crystal; space group; method; result
tetragonal Mg4PdAl intermetallic; I422; EAM (force field); volume of the unit cell (Z = 2) 247.0 Å³
triclinic MgHgSn2As3P; P1; PET-OMAD-S+D3(BJ) (machine-learned potential); "volume of the unit cell 208.9 Å³; number of formula units Z 1"